Simulation summary

compound & space group & theory & remark & enthalpy of formation [eV per atom] & lab value \\
\hline
Na2Ca3PaS6 & C2/m & r²SCAN & - & -2.1 & - \\
ZrZnSn2 & P4/mmm & r2SCAN+SOC & - & -0.2 & - \\
C₆Br₆ & P2₁/c, no. 14 & SCAN+rVV10 & doubtful: it includes the strain energy of another functional's geometry & 0.1 & - \\
V₃Mo₂Al & P4/mmm, no. 123 & r²SCAN & - & -0.2 & - \\
BaInNb₂N₅ & Pna2₁, no. 33 & r²SCAN & - & -0.9 & - \\
Nb₂MoO₆ & P2/c, no. 13 & r2SCAN+U & - & -2.6 & - \\
Pd2SnTe & P21/c & r²SCAN & - & -0.5 & - \\
Ca₂MnSbO₆ & P1̄, no. 2 & r2SCAN+U & - & -2.5 & - \\
ZrW₃S₇Se & P3m1, no. 156 & vdW-DF3-opt1 & - & -0.9 & - \\
ICl & P2₁/c, no. 14 & RPBE & it relaxed far from the starting structure & -0.2 & formation enthalpy -8.4 kcal/mol (298 K) \\
TiTaWSb & Pmmm, no. 47 & r²SCAN & - & -0.1 & - \\
Ba4PtAu & C2/c & r2SCAN+rVV10 & - & -0.6 & - \\
Ba3Sr3Te2Se4 & C2 & GGA-PBEsol & - & -1.9 & - \\
SrTiPd₂ & P4/mmm, no. 123 & r²SCAN & - & -0.5 & - \\
ZrPd₂Cu & I4/mmm, no. 139 & r²SCAN & - & -0.6 & - \\
Pd₁₂AuB₄ & Im3̄, no. 204 & r²SCAN & - & -0.2 & - \\